1. Li3BO3 (space group P21/c), B vacancy: r²SCAN with HSE06 band edges ZPL position for electron capture by a center of charge -1 3.65 eV
2. K-phase YSiO2N (space group C2/c), C on N's site, site 8f at 0.04 0.05 0.87: r²SCAN with HSE06 band edges (remark: By its imaginary polar vibration the perfect crystal would distort at 0 K, and these numbers are for the undistorted form) ZPL position for electron capture by a center of charge 0 3.37 eV, Franck–Condon relaxation energy on electron trapping by the 0 charge state 1.25 eV, mean phonon energy ħω for electron capture at q = 0 70 meV, lower limit on the Huang–Rhys factor for electron capture by a center of charge 0 18.0, configuration-coordinate crossing-point barrier for electron capture by the 0 charge state 0.89 eV, luminescence band maximum for radiative capture of an electron by the defect with charge 0 2.11 eV